Computed values

1. Sc3Se (space group Cmcm): r2SCAN meta-GGA stiffness coefficient c11 145 GPa, stiffness coefficient c12 38.4 GPa, stiffness coefficient c13 51.5 GPa, stiffness coefficient c22 117 GPa, stiffness coefficient c23 43.2 GPa, stiffness coefficient c33 130 GPa
2. BeCN2 (space group I-4m2), interstitial Li: r2SCAN with HSE06 band edges (remark: further charges may be stable) unpaired-electron count n_unp at a net charge of +1 0.00, unpaired-electron count n_unp at a net charge of 0 1
3. BaZnBO3F (space group P-6), biaxial ε∥ = +3%, (11-20) plane: DFT (PBEsol) lowest optical-branch frequency at the BZ center (negative for an imaginary mode) 97.04 1/cm, one-third of the trace of the high-frequency dielectric tensor 3.089, polarization-averaged long-wavelength refractive index 1.758
4. Ti2Pt2S6TeSe (space group Cm): r2SCAN meta-GGA calculated band gap Eg 0.26 eV
5. AgPuF5 (space group C2/c): r2SCAN+U magnetic moment 0.57 Bohr magnetons per atom
6. NaSr2Mn2As3 (space group Cmcm): r2SCAN meta-GGA magnetic moment 0.00 Bohr magnetons per atom
7. titanite-type CaGe2O5 (space group C2/c), Ge on Ca's site: HSE06 hybrid DFT (remark: further charges may be stable) (+2/0) level relative to the valence band maximum 1.75 eV, (+2/0) level's depth below the conduction band minimum 2.88 eV
8. Sr3PtIn3Ge2 (space group P-62m): r2SCAN meta-GGA reflectivity at 450 nm 46 %, reflectivity at 550 nm 58 %, reflectivity at 633 nm 61 %, reflectivity at 650 nm 60 %
9. Ba4La2Cu2O9 (space group P-4n2): r2SCAN meta-GGA density of states effective mass for electrons 8.9 m_e, effective density of states at the conduction band edge at 300 K 6.6e+20 cm^-3, energy offset of the next same-spin conduction band 0.00 eV, hole mass 1.2 m_e, hole density-of-states effective mass 5.5 m_e, effective DOS Nv (T = 300 K) 3.3e+20 cm^-3
10. LaMgON (space group Pca21): r2SCAN meta-GGA maximum thickness-shear-mode (TSM) coupling coefficient k² 16.6 %, thin-film piezo coefficient e31f (max.) 2.07 C/m², largest energy harvesting figure of merit e31,f²/ε 14.7 GPa
11. KIn2NpI6 (space group R3): r2SCAN+rVV10 shifted to the HSE06 gap static refractive index n(0) 2.04, high-frequency dielectric constant 4.15, optical constant n at 589 nm 2.13, birefringence in the long-wavelength limit 0.018, birefringence at 589 nm 0.020, Abbe number Vd 16
12. MoFe2Rh (space group I4/mmm): DFT (PBEsol) magnetic moment 0.25 Bohr magnetons per atom